DFT results

C49 HfSi2 (space group Cmcm), Hf 4f7/2 core level by HSE06 -> binding energy below the Fermi energy 14.67 eV
stannite Cu2CdSnSe4 (space group I-42m), Se 3d core level, reference: 2H-NbSe2, in space group 194 by r2SCAN -> binding energy below the Fermi energy 54.14 eV, ΔBE 1.04 eV, initial-state contribution to the core-level shift 0.83 eV, screening contribution to the core-level shift 0.22 eV
Ru3Bi3O11 (space group Pn-3), inner-shell 1s electrons of O atoms, reference: IrO2, in space group 136 by r2SCAN -> binding energy below the Fermi energy 528.97 eV, ΔBE -1.03 eV, initial-state contribution to the core-level shift -1.10 eV, screening contribution to the core-level shift 0.07 eV
CuYSi (space group P63/mmc), inner-shell 2p electrons of Cu atoms, reference: copper, in space group 225 by r2SCAN -> binding energy below the Fermi energy 933.43 eV, ΔBE 0.73 eV, initial-state contribution to the core-level shift 0.80 eV, screening contribution to the core-level shift -0.06 eV
In4Y3La (space group Pmma), inner-shell 3d electrons of Y atoms, reference: yttrium, in space group 194 by r2SCAN -> binding energy below the Fermi energy 156.14 eV, ΔBE 0.34 eV, initial-state contribution to the core-level shift 0.51 eV, screening contribution to the core-level shift -0.17 eV
FeB (iron monoboride) (space group Cmcm), inner-shell 2p electrons of Fe atoms, reference: LaFePO, in space group 129 by r2SCAN -> binding energy below the Fermi energy 707.59 eV, ΔBE 0.79 eV, initial-state contribution to the core-level shift 0.92 eV, screening contribution to the core-level shift -0.12 eV
WTi7N8 (space group Fm-3m), inner-shell 1s electrons of N atoms, reference: TiN, in space group 225 by r2SCAN -> binding energy below the Fermi energy 397.39 eV, ΔBE 0.22 eV, initial-state contribution to the core-level shift 0.22 eV, screening contribution to the core-level shift 0.00 eV
L12 Rh3Ta, inner-shell 3d electrons of Rh atoms, reference: rhodium, in space group 225 by r2SCAN -> binding energy below the Fermi energy 307.20 eV, ΔBE 0.00 eV, initial-state contribution to the core-level shift -0.20 eV, screening contribution to the core-level shift 0.20 eV
PtFe2MnN (space group P4/mmm), inner-shell 4f electrons of Pt atoms, reference: platinum, in space group 225 by r2SCAN -> binding energy below the Fermi energy 71.49 eV, ΔBE 0.42 eV, initial-state contribution to the core-level shift -0.14 eV, screening contribution to the core-level shift 0.55 eV
InNi2La2 (space group P4/mbm), inner-shell 3d5/2 electrons of In atoms by HSE06 -> binding energy below the Fermi energy 440.77 eV
SbS (space group P-3m1), inner-shell 2p electrons of S atoms, reference: 2H-TaS2, in space group 194 by r2SCAN -> binding energy below the Fermi energy 161.73 eV, ΔBE 0.92 eV, initial-state contribution to the core-level shift 1.13 eV, screening contribution to the core-level shift -0.21 eV
rutile TaO2 (space group P42/mnm), Ta 4f7/2 core level by HSE06 -> binding energy below the Fermi energy 23.76 eV
YB6 (space group Pm-3m), Y 3d5/2 core level by HSE06 -> binding energy below the Fermi energy 156.72 eV
eta2-AlCu (space group C2/m), inner-shell 2p electrons of Al atoms, reference: aluminium, in space group 225 by r2SCAN -> binding energy below the Fermi energy 72.79 eV, ΔBE 0.09 eV, initial-state contribution to the core-level shift -0.10 eV, screening contribution to the core-level shift 0.19 eV
cubic zirconium(III) nitride, inner-shell 1s electrons of N atoms by HSE06 -> binding energy below the Fermi energy 397.05 eV
SrCaRu2Si4 (space group Pm), Ca 2p core level, reference: calcium, in space group 225 by r2SCAN -> binding energy below the Fermi energy 345.14 eV, ΔBE -1.06 eV, initial-state contribution to the core-level shift -1.60 eV, screening contribution to the core-level shift 0.55 eV